{"formula": "Cs2HfCl4Br2", "sg": "C2/m", "case": "+3% biaxial strain in the (100) plane", "xc": "vdW-DF3-opt1", "energy relative to the unstrained cell [meV/atom]": 5.114, "mean in-plane stress, positive in tension [GPa]": 0.830}
{"formula": "AgBC4N4", "sg": "P-43m", "case": "+0.75% uniaxial strain along [111]", "xc": "PBEsol", "energy relative to the unstrained cell [meV/atom]": 0.065, "uniaxial stress, positive in tension [GPa]": 0.151}